## titanium niobium aluminum telluride (Ti4NbAlTe2) in C2/m, no. 12
r2SCAN meta-GGA results
density: 6.63 g/cm³
cohesive energy: 4.67 eV/atom
states at Fermi level: 0.89 per eV per atom

## LiPN2 in Pna21, no. 33
r2SCAN meta-GGA results
density: 2.94 g/cm³
cohesive energy: 4.60 eV/atom

## Rb2TeS2 in Pmmn, no. 59
r²SCAN+rVV10 results
density: 3.83 g/cm³
cohesive energy: 3.04 eV/atom

## zinc-blende ZnSe in F-43m, no. 216, -0.8% [001] uniaxial strain
DFT (PBEsol) results
density: 5.384 g/cm³
mean distance to the nearest neighbour: 2.436 Å
shortest distance from Zn to its first shell of neighbours: 2.436 Å
longest distance from Zn to its first shell of neighbours: 2.436 Å
mean transverse strain: 0.304 %
observed: unstrained ZnSe (stilleite, cubic, F-43m): density = 5.263 g/cm³ (298 K, X-ray cell volume)

## La3Mg2SbO9 in P-3c1, no. 165
r2SCAN meta-GGA results
density: 6.39 g/cm³
energy above competing phases: 14 meV/atom
cohesive energy: 5.98 eV/atom

## ordered CsI0.5Cl0.5 in P4/mmm, no. 123
DFT (PBEsol) results
density: 4.390 g/cm³
mean distance to the nearest neighbour: 3.747 Å
mean distance from Cl to its 8 nearest neighbours: 3.747 Å
mean distance from I to its 8 nearest neighbours: 3.747 Å

## K2MnPdCl6 in I4/m
r²SCAN+U results
density: 2.96 g/cm³
energy above competing phases: 47 meV/atom

## Li3NiMn2O6 in C2
r²SCAN+U results
density: 4.59 g/cm³

## calcium lanthanum antimonide (Ca3La3Sb4) in I4mm, no. 107
r2SCAN meta-GGA results
density: 5.10 g/cm³
cohesive energy: 4.06 eV/atom

## Ca-Ni compound Ca3Ni2 in I4/mmm, no. 139
r2SCAN meta-GGA results
density: 2.95 g/cm³
energy above competing phases: 258 meV/atom
cohesive energy: 2.94 eV/atom
states at Fermi level: 0.63 per eV per atom

## barium manganese sulfide (BaMn3S4) in P2/c, no. 13
DFT (PBE) results
density: 3.67 g/cm³
energy above competing phases: -4 meV/atom
cohesive energy: 4.29 eV/atom

## Cs4Sn3I2Br10 in C2/m, no. 12
r2SCAN meta-GGA results
density: 4.19 g/cm³
energy above competing phases: 20 meV/atom
cohesive energy: 2.82 eV/atom

## Rb2MnSb4O12 in C2/m, no. 12
r2SCAN meta-GGA results
density: 4.61 g/cm³
energy above competing phases: 33 meV/atom
cohesive energy: 4.27 eV/atom

## RbSnSb in P63mc
r2SCAN meta-GGA results
density: 4.61 g/cm³
energy above competing phases: -31 meV/atom
cohesive energy: 2.62 eV/atom

## Ca5Sn2As6 in Pbam, no spin
r2SCAN meta-GGA results
density: 4.40 g/cm³
cohesive energy: 3.66 eV/atom

## BaMn2(PO4)2 in P-3
r2SCAN meta-GGA results
density: 3.51 g/cm³
energy above competing phases: 11 meV/atom
cohesive energy: 5.51 eV/atom